First-principles data

Compound & Space group & Case & Method & Remark & Result & measured \\
\hline
Y$_{7}$Cu$_{3}$Te$_{12}$ & #1 & - & r²SCAN+rVV10 & - & energy above the ground-state hull 15 meV per atom; cohesive energy per atom 4.65 eV atom⁻¹; mass density 5.77 g/cc; formation enthalpy with spin-orbit coupling -1.329 eV atom⁻¹ & - \\
sillimanite (Al$_{2}$SiO$_{5}$) & - & - & r²SCAN shifted to the HSE06 gap & - & a-axis refractive index at 589 nm 1.63; refractive index n$_{b}$ at 589 nm 1.64; refractive index along the c axis at 589 nm 1.63 & refractive index = 1.66 (sillimanite, at 589 nm) \\
CsBiSeS & #8 & - & WC & doubtful: it includes the strain energy of another functional's geometry & ΔE$_{f}$ -0.79 eV atom⁻¹ & - \\
CsDyZnTe$_{3}$ & #63 & - & r²SCAN+rVV10 & - & r2SCAN full-QHA average linear CTE at 300 K 22.3 10⁻⁶/K; fraction of the positive contribution to thermal expansion canceled by modes with negative Grüneisen parameters at 300 K (r2SCAN) 0.00 %; (∂T/∂P)_S at 300 K (r2SCAN+vdW) 15.51 K/GPa & - \\
Zn$_{2}$Cr$_{3}$O$_{8}$ & #186 & - & r²SCAN+U & without LO-TO splitting & highest-frequency Γ mode without LO–TO splitting 716 1/cm & - \\
Ti2Ni5Pd & I4/mmm & - & DFT (r2SCAN) & - & D(E) averaged from about 0.4 eV below to about 0.4 eV above E$_{F}$ 0.719 states/eV per atom; frequency of the highest optical mode at Γ in the computed cell 293.9 1/cm; energy relative to the composition-weighted average of TiNi$_{3}$ and TiPd$_{3}$ in their Pm$\bar{3}$m forms 38.25 meV per atom & - \\
ScIrGaAl4 & P4/mmm & - & DFT (r2SCAN) & - & Sc 3d orbital occupancy per atom 2.1; band center ε_3d − E$_{F}$ of occupied Sc states -2.30 eV; Ir 5d orbital occupancy per atom 8.2; band center ε_5d − E$_{F}$ of occupied Ir states -4.01 eV; Ga 4s orbital occupancy per atom 1.1; band center ε_4s − E$_{F}$ of occupied Ga states -6.91 eV & - \\
Co$_{2}$In$_{2}$Si$_{3}$ & #166 & - & DFT (r2SCAN) & - & average volume per atom 16.2 Å3/atom & - \\
Hg$_{7}$P$_{6}$Br$_{4}$ & #14 & - & DFT (r2SCAN) & - & dE_g/dP 62.8 meV/GPa; calculated derivative of the band gap with respect to ln V -2.18 eV; calculated slope of the minimum direct gap vs. ln(V/V$_{0}$) -2.18 eV; hydrostatic bulk modulus 34.7 GPa & - \\
SrPtP$_{2}$ & #10 & - & OFR2 & - & ΔE$_{f}$ -0.96 eV atom⁻¹ & - \\
Na$_{3}$MoCl$_{6}$ & #163 & - & hybrid DFT (HSE06) & - & calculated maximum bandgap in the neighbourhood of the Fermi energy 3.750 eV; calculated highest occupied to lowest unoccupied eigenvalue gap 3.750 eV; largest single-site spin moment (m$_{max}$) 2.328 Bohr magnetons & - \\
beta-Ga$_{2}$O$_{3}$ & #12 & nearest-neighbor Li$_{Ga}$–H$_{i}$ pair & DFT (r2SCAN) & the host may rearrange around Li_Ga–H_i(+2) & (+2/+1) level relative to the valence band maximum -0.51 eV & - \\
diamond cubic Si & #227 & nearest-neighbor As$_{Si}$–Se$_{Si}$ pair & DFT (r2SCAN) & - & E$_{bind}$ (energy cost of separating the pair) for As$_{Si}$ (q = +1) + Se$_{Si}$ (q = 0) → (As$_{Si}$-Se$_{Si}$) (q = +1) 0.60 eV & - \\
cubic AuZn(100) grown on orthorhombic Ba$_{2}$ZnBi$_{2}$(010) & - & - & r²SCAN+rVV10 & this method failed a lab check: work of separation & interface separation energy 1.33 J/m^2 & - \\
BaPdAuBi2 & P21/m & - & r²SCAN+rVV10 & - & spectral reflectance R(λ) at 450 nm 47 %; spectral reflectance R(λ) at 550 nm 46 %; spectral reflectance R(λ) at 633 nm 45 %; spectral reflectance R(λ) at 650 nm 45 % & - \\
CsMn$_{2}$SbCl$_{8}$ & #155 & - & r²SCAN+U+rVV10 & - & average volume per atom 28.4 Å3/atom & - \\